Within r²SCAN, tetragonal ScYB12 (space group P4/mmm, tetragonal) is found to have a free-carrier plasma energy without interband screening of 4.79 eV, a minimum principal-axis bare plasma energy ħω_p,min of 4.54 eV, a position of the lowest plasmon resonance of 1.73 eV, a transparency bandwidth above the plasmon resonance of 0.00 eV, a percentage of solar radiation absorbed by an opaque slab of 53 % and a VLT (10 nm film) of 61 %.